Calculated properties

cubic Rb2AgScF6 in Fm-3m by r2SCAN+rVV10 => unit cell volume 672.0 Å³, number of formula units Z 4, volume per atom 16.80 Å³
Hf2PtCu3 in P4mm by DFT-r2SCAN => unit cell volume (Z = 1) 93.18 Å³